r²SCAN+rVV10 run on triclinic C16H15NO2 in No. 2 finished: elastic stiffness constant C45 = 1.5 GPa, elastic stiffness constant C46 = 1.3 GPa, elastic stiffness constant C56 = 0.4 GPa
r²SCAN+rVV10 run on monoclinic TaNiS3 in No. 11 finished: elastic stiffness constant C44 = 15.0 GPa, elastic stiffness constant C55 = 10.6 GPa, elastic stiffness constant C66 = 36.2 GPa, elastic stiffness constant C15 = 4.8 GPa, elastic stiffness constant C25 = 4.2 GPa, elastic stiffness constant C35 = -2.8 GPa
r²SCAN+rVV10 run on monoclinic MgCdSe2 in No. 8 finished: elastic stiffness constant C44 = 14.4 GPa, elastic stiffness constant C55 = 17.6 GPa, elastic stiffness constant C66 = 13.6 GPa, elastic stiffness constant C15 = 5.0 GPa, elastic stiffness constant C25 = -2.4 GPa, elastic stiffness constant C35 = -1.1 GPa
r2SCAN meta-GGA run on orthorhombic Mg3ZnO4 in No. 47 finished: elastic stiffness constant C11 = 344 GPa, elastic stiffness constant C12 = 110 GPa, elastic stiffness constant C13 = 64.1 GPa, elastic stiffness constant C22 = 297 GPa, elastic stiffness constant C23 = 112 GPa, elastic stiffness constant C33 = 342 GPa